We ran DFT (r2SCAN) on intermetallic Ru₂RhCo₃ [No. 156] and found that its unit cell volume (Z = 1) is 74.28 Å³ and its volume per atom is 12.38 Å³.